DFT results

compound & space group & method & result \\
\hline
MnGeTeO6 & P-31c & r2SCAN+U & C11 319 GPa; C12 143 GPa; C13 69.5 GPa; C33 160 GPa; C44 46.8 GPa; C15 1.9 GPa \\
K2BaS12O12 & No. 13 & DFT-r2SCAN & C44 4.0 GPa; C55 7.9 GPa; C66 6.1 GPa; C15 3.3 GPa; C25 -0.4 GPa; C35 4.1 GPa \\
Bi3V16O32 & P1 & r2SCAN+U & C24 11.5 GPa; C25 0.7 GPa; C26 4.3 GPa; C34 18.3 GPa; C35 -8.0 GPa; C36 6.9 GPa \\
BaMoN3 & No. 12 & DFT-r2SCAN & C46 24.9 GPa \\
CeRhAs & No. 62 & DFT-r2SCAN & C44 28.3 GPa; C55 31.6 GPa; C66 38.1 GPa \\
La3NiPt2ZnSn2 & No. 38 & DFT-r2SCAN & C44 30.7 GPa; C55 46.8 GPa; C66 40.4 GPa \\
Nb6PtAu & No. 200 & DFT-r2SCAN & C11 383 GPa; C12 117 GPa; C44 57.6 GPa \\
Tb6IrI10 & P-1 & r2SCAN+rVV10 & C44 12.9 GPa; C55 13.3 GPa; C66 13.6 GPa; C14 0.1 GPa; C15 0.2 GPa; C16 -0.6 GPa \\